[r²SCAN] VCrPd14 (P4/mmm, tetragonal): magnetic moment = 0.00 μB per formula unit
[BEEF-vdW] NaCl-type thulium arsenide (remark: other calculations of this phase find no net moment): net magnetic moment = 1.57 μB/formula unit